Simulation summary

BBr₂C₉Cl₅F₂N₂ (space group P1̄) by r2SCAN+rVV10 => formation energy -0.4 eV/atom
AgAsF₇ (space group Imma) by r2SCAN => formation energy -2.0 eV/atom
GaGeNi (space group F4̄3m) by r2SCAN => formation energy -0.3 eV/atom
FeCo6Ge (space group P-6m2) by r2SCAN => formation energy 0.0 eV/atom